## Sc3GaS [Pnma]
r2SCAN meta-GGA results
Bader volume averaged over Sc sites: 13.6 Å3
Bader volume averaged over Ga sites: 34.2 Å3
Bader volume averaged over S sites: 24.2 Å3

## CaHfCu10 [Pmmm, orthorhombic]
r2SCAN meta-GGA results
Bader volume averaged over Ca sites: 13.1 Å3
Bader volume averaged over Hf sites: 15.1 Å3
Bader volume averaged over Cu sites: 14.1 Å3

## PrCrTeO6 [P-31c, trigonal]
r2SCAN+U results
Bader volume averaged over Pr sites: 17.9 Å3
Bader volume averaged over Cr sites: 7.7 Å3
Bader volume averaged over Te sites: 8.4 Å3
Bader volume averaged over O sites: 14.2 Å3

## RbTlGeO3 [P-1, triclinic]
r2SCAN meta-GGA results
Bader volume averaged over Rb sites: 26.8 Å3
Bader volume averaged over Tl sites: 33.0 Å3
Bader volume averaged over Ge sites: 9.1 Å3
Bader volume averaged over O sites: 18.0 Å3

## Ca2La2PdPt2 [C2/m, monoclinic]
r2SCAN meta-GGA results
Bader volume averaged over Ca sites: 17.4 Å3
Bader volume averaged over La sites: 25.2 Å3
Bader volume averaged over Pd sites: 38.5 Å3
Bader volume averaged over Pt sites: 38.3 Å3

## SrIrIn6 [Pmma, orthorhombic]
r2SCAN meta-GGA results
Bader volume averaged over Sr sites: 21.2 Å3
Bader volume averaged over Ir sites: 23.7 Å3
Bader volume averaged over In sites: 25.6 Å3

## SrCaSiS4 [Ama2]
r2SCAN meta-GGA results
Bader volume averaged over Sr sites: 18.9 Å3
Bader volume averaged over Ca sites: 14.8 Å3
Bader volume averaged over Si sites: 5.6 Å3
Bader volume averaged over S sites: 32.8 Å3

## SrCuGa3 [I4mm]
r2SCAN meta-GGA results
Bader volume averaged over Sr sites: 18.5 Å3
Bader volume averaged over Cu sites: 18.1 Å3
Bader volume averaged over Ga sites: 20.4 Å3

## HfNb2Te4Se2 [P3m1, trigonal]
r2SCAN+rVV10 results
Bader volume averaged over Hf sites: 13.8 Å3
Bader volume averaged over Nb sites: 15.9 Å3
Bader volume averaged over Te sites: 34.6 Å3
Bader volume averaged over Se sites: 32.8 Å3

## B2 WMo
r2SCAN meta-GGA results
Bader volume averaged over W sites: 16.5 Å3
Bader volume averaged over Mo sites: 15.0 Å3

## SrCuMnSe3 [P21/m, monoclinic]
r2SCAN meta-GGA results
Bader volume averaged over Sr sites: 19.2 Å3
Bader volume averaged over Cu sites: 13.1 Å3
Bader volume averaged over Mn sites: 11.7 Å3
Bader volume averaged over Se sites: 30.7 Å3

## Sc6Fe2Sn [Immm, orthorhombic]
r2SCAN meta-GGA results
Bader volume averaged over Sc sites: 15.2 Å3
Bader volume averaged over Fe sites: 27.8 Å3
Bader volume averaged over Sn sites: 41.5 Å3

## RbCd(CO3)F [P-6m2]
r2SCAN meta-GGA results
Bader volume averaged over Rb sites: 22.8 Å3
Bader volume averaged over Cd sites: 14.9 Å3
Bader volume averaged over C sites: 3.4 Å3
Bader volume averaged over O sites: 14.2 Å3
Bader volume averaged over F sites: 16.3 Å3

## VPt2Al4 [R-3m, rhombohedral]
r2SCAN meta-GGA results
Bader volume averaged over V sites: 11.7 Å3
Bader volume averaged over Pt sites: 34.8 Å3
Bader volume averaged over Al sites: 6.7 Å3

## BaZn2(BO3)2 [P-1, triclinic]
r2SCAN meta-GGA results
Bader volume averaged over Ba sites: 24.6 Å3
Bader volume averaged over Zn sites: 11.3 Å3
Bader volume averaged over B sites: 1.6 Å3
Bader volume averaged over O sites: 16.2 Å3

## TlHgAuTe2 [P2/c, monoclinic]
r2SCAN+rVV10 results
Bader volume averaged over Tl sites: 28.6 Å3
Bader volume averaged over Hg sites: 28.6 Å3
Bader volume averaged over Au sites: 29.2 Å3
Bader volume averaged over Te sites: 35.3 Å3

## TaMo3B2C2 [Amm2, orthorhombic]
r2SCAN meta-GGA results
Bader volume averaged over Ta sites: 10.9 Å3
Bader volume averaged over Mo sites: 12.1 Å3
Bader volume averaged over B sites: 8.3 Å3
Bader volume averaged over C sites: 10.2 Å3

## Au2BiAs [R-3m, rhombohedral]
r2SCAN meta-GGA results
Bader volume averaged over Au sites: 23.0 Å3
Bader volume averaged over Bi sites: 24.3 Å3
Bader volume averaged over As sites: 18.7 Å3

## CsCuCo2Cl6 [C2/c, monoclinic]
r2SCAN+U+rVV10 results
Bader volume averaged over Cs sites: 36.5 Å3
Bader volume averaged over Cu sites: 14.4 Å3
Bader volume averaged over Co sites: 12.2 Å3
Bader volume averaged over Cl sites: 28.9 Å3

## Y2ScSe4 [Imma, orthorhombic]
r2SCAN+rVV10 results
Bader volume averaged over Y sites: 15.1 Å3
Bader volume averaged over Sc sites: 11.4 Å3
Bader volume averaged over Se sites: 33.3 Å3

## MnCrO4 [P2/c, monoclinic]
r2SCAN+U results
Bader volume averaged over Mn sites: 6.7 Å3
Bader volume averaged over Cr sites: 6.7 Å3
Bader volume averaged over O sites: 10.6 Å3

## NiRh5Se8 [F-43m, cubic]
r2SCAN meta-GGA results
Bader volume averaged over Ni sites: 14.6 Å3
Bader volume averaged over Rh sites: 16.3 Å3
Bader volume averaged over Se sites: 21.5 Å3

## YHfCu6 [Pmm2]
r2SCAN meta-GGA results
Bader volume averaged over Y sites: 14.4 Å3
Bader volume averaged over Hf sites: 13.8 Å3
Bader volume averaged over Cu sites: 15.3 Å3

## Na2BaU2O7 [I4/mmm]
r2SCAN+U results
Bader volume averaged over Na sites: 8.9 Å3
Bader volume averaged over Ba sites: 23.2 Å3
Bader volume averaged over U sites: 15.8 Å3
Bader volume averaged over O sites: 16.9 Å3

## Hg2SbBr [Pmma, orthorhombic]
r2SCAN+rVV10 results
Bader volume averaged over Hg sites: 29.7 Å3
Bader volume averaged over Sb sites: 33.4 Å3
Bader volume averaged over Br sites: 35.6 Å3

## KFeTiS3 [Cmcm]
r2SCAN meta-GGA results
Bader volume averaged over K sites: 20.3 Å3
Bader volume averaged over Fe sites: 11.3 Å3
Bader volume averaged over Ti sites: 9.7 Å3
Bader volume averaged over S sites: 27.2 Å3

## Sc2NiAu [P4/mmm, tetragonal]
r2SCAN meta-GGA results
Bader volume averaged over Sc sites: 11.0 Å3
Bader volume averaged over Ni sites: 21.4 Å3
Bader volume averaged over Au sites: 26.6 Å3

## Ag2Pd(NO2)4 [P21/c, monoclinic]
r2SCAN meta-GGA results
Bader volume averaged over Ag sites: 19.5 Å3
Bader volume averaged over Pd sites: 17.1 Å3
Bader volume averaged over N sites: 7.5 Å3
Bader volume averaged over O sites: 14.0 Å3

## TiCoGa [R3m, rhombohedral]
r2SCAN meta-GGA results
Bader volume averaged over Ti sites: 10.4 Å3
Bader volume averaged over Co sites: 15.5 Å3
Bader volume averaged over Ga sites: 16.3 Å3

## Sc5RhGa4 [P4/mmm]
r2SCAN meta-GGA results
Bader volume averaged over Sc sites: 11.7 Å3
Bader volume averaged over Rh sites: 24.8 Å3
Bader volume averaged over Ga sites: 24.7 Å3

## Yb(HF)(BF4)2F [P21/m]
r2SCAN meta-GGA results
Bader volume averaged over Yb sites: 11.5 Å3
Bader volume averaged over B sites: 1.0 Å3
Bader volume averaged over H sites: 0.9 Å3
Bader volume averaged over F sites: 13.7 Å3

## Hg2NpBr4 [P-1, triclinic]
r2SCAN+U results
Bader volume averaged over Hg sites: 32.3 Å3
Bader volume averaged over Np sites: 22.1 Å3
Bader volume averaged over Br sites: 37.2 Å3